DFT results

tetragonal SnGaAg2La (P4/nmm) / r²SCAN / bandwidth of hyperbolic dispersion: 0.00 eV / average interband contribution to Im(ε) in the 800–2500 nm range: 28
tetragonal Ga4CuBa2Ge3 (P-4m2) / r²SCAN / bandwidth of hyperbolic dispersion: 0.00 eV / average interband contribution to Im(ε) in the 800–2500 nm range: 34
SrPdSb2 (Cmcm) / r2SCAN+rVV10 / bandwidth of hyperbolic dispersion: 0.00 eV / average interband contribution to Im(ε) in the 800–2500 nm range: 25
rhombohedral Ni3Ca2Ge (R-3m) / r²SCAN / bandwidth of hyperbolic dispersion: 0.00 eV / average interband contribution to Im(ε) in the 800–2500 nm range: 46
tetragonal In8PtCa2 (P4/mmm) / r²SCAN / bandwidth of hyperbolic dispersion: 0.00 eV / average interband contribution to Im(ε) in the 800–2500 nm range: 56
trigonal Sn2Pt3PdLa2 (P3m1) / r²SCAN / bandwidth of hyperbolic dispersion: 0.00 eV / average interband contribution to Im(ε) in the 800–2500 nm range: 20
monoclinic Al3Ir2Y2 (C2/m) / r²SCAN / bandwidth of hyperbolic dispersion: 0.00 eV / average interband contribution to Im(ε) in the 800–2500 nm range: 31
rhombohedral RuNi6Ca3B2 (R-3m) / r²SCAN / bandwidth of hyperbolic dispersion: 0.00 eV / average interband contribution to Im(ε) in the 800–2500 nm range: 44
rhombohedral Y2SbTe (R3m) / r2SCAN+rVV10 / bandwidth of hyperbolic dispersion: 0.33 eV / average interband contribution to Im(ε) in the 800–2500 nm range: 7.9
HfPoS (P3m1) / r2SCAN+rVV10 / bandwidth of hyperbolic dispersion: 0.15 eV / average interband contribution to Im(ε) in the 800–2500 nm range: 15
Sr2RhPtIn4 (Amm2) / r²SCAN / bandwidth of hyperbolic dispersion: 0.00 eV / average interband contribution to Im(ε) in the 800–2500 nm range: 28
tetragonal In2ZnMg9 (P4/mmm) / r²SCAN / bandwidth of hyperbolic dispersion: 0.00 eV / average interband contribution to Im(ε) in the 800–2500 nm range: 50
tetragonal AuPt4Nb5 (P4/mmm) / r²SCAN / bandwidth of hyperbolic dispersion: 0.00 eV / average interband contribution to Im(ε) in the 800–2500 nm range: 39
tetragonal IrMnZr2 (P4/mmm) / r²SCAN / bandwidth of hyperbolic dispersion: 0.00 eV / average interband contribution to Im(ε) in the 800–2500 nm range: 32
rhombohedral Pd8LaCa3 (R3m) / r²SCAN / bandwidth of hyperbolic dispersion: 0.00 eV / average interband contribution to Im(ε) in the 800–2500 nm range: 34
rhombohedral Sn2Cu2Mg2Ca (R-3m) / r²SCAN / bandwidth of hyperbolic dispersion: 0.03 eV / average interband contribution to Im(ε) in the 800–2500 nm range: 5.4
tetragonal NiCaGe (I4_1md) / r²SCAN / bandwidth of hyperbolic dispersion: 0.00 eV / average interband contribution to Im(ε) in the 800–2500 nm range: 38
tetragonal GaZn3Pt4Ba2 (P-4m2) / r²SCAN / bandwidth of hyperbolic dispersion: 0.00 eV / average interband contribution to Im(ε) in the 800–2500 nm range: 31
tetragonal BiIn2Y (P4/mmm) / r2SCAN+rVV10 / bandwidth of hyperbolic dispersion: 0.00 eV / average interband contribution to Im(ε) in the 800–2500 nm range: 44
orthorhombic Al2PtSc (Cmcm) / r²SCAN / bandwidth of hyperbolic dispersion: 0.00 eV / average interband contribution to Im(ε) in the 800–2500 nm range: 28
YNi2Ga3 (P6/mmm) / r²SCAN / bandwidth of hyperbolic dispersion: 0.00 eV / average interband contribution to Im(ε) in the 800–2500 nm range: 40
Bi2Te (I41/amd) / r2SCAN+rVV10 / bandwidth of hyperbolic dispersion: 0.00 eV / average interband contribution to Im(ε) in the 800–2500 nm range: 38
monoclinic Ti3Zr2Hf2 (C2/m) / r²SCAN / bandwidth of hyperbolic dispersion: 0.00 eV / average interband contribution to Im(ε) in the 800–2500 nm range: 48
monoclinic Ba6O3NF2 (C2/m) / r²SCAN / bandwidth of hyperbolic dispersion: 0.00 eV / average interband contribution to Im(ε) in the 800–2500 nm range: 0.40
orthorhombic Ag6ZrHf (Pmm2) / r²SCAN / bandwidth of hyperbolic dispersion: 0.00 eV / average interband contribution to Im(ε) in the 800–2500 nm range: 30
tetragonal Au2Ca2Ba (I4/mmm) / r²SCAN / bandwidth of hyperbolic dispersion: 0.00 eV / average interband contribution to Im(ε) in the 800–2500 nm range: 35
orthorhombic NiNbTa (Fddd) / r²SCAN / bandwidth of hyperbolic dispersion: 0.00 eV / average interband contribution to Im(ε) in the 800–2500 nm range: 63
rhombohedral Al2Zn2Cu3 (R-3m) / r²SCAN / bandwidth of hyperbolic dispersion: 0.00 eV / average interband contribution to Im(ε) in the 800–2500 nm range: 21
orthorhombic GaNi5Sc12 (Immm) / r²SCAN / bandwidth of hyperbolic dispersion: 0.00 eV / average interband contribution to Im(ε) in the 800–2500 nm range: 38
orthorhombic AgNi2Y6 (Immm) / r²SCAN / bandwidth of hyperbolic dispersion: 0.00 eV / average interband contribution to Im(ε) in the 800–2500 nm range: 38
orthorhombic Al2NiGd (Cmcm) / r²SCAN / bandwidth of hyperbolic dispersion: 0.00 eV / average interband contribution to Im(ε) in the 800–2500 nm range: 27
orthorhombic IrNiCo (Imm2) / r²SCAN / bandwidth of hyperbolic dispersion: 0.00 eV / average interband contribution to Im(ε) in the 800–2500 nm range: 65